DFT results

With r2SCAN, we obtain for stibiocolumbite (NbSbO4) a largest longitudinal component of the piezoelectric stress tensor in any direction of 3.59 C m⁻², a highest longitudinal piezoelectric charge constant d of 46.4 pC/N, a largest shear component of the piezoelectric strain tensor of 109 pC/N, a magnitude of dh of 51.9 pC/N, a maximum longitudinal piezoelectric voltage coefficient of 67.7 mV m/N and a max. thickness-mode k² of 17.6 %.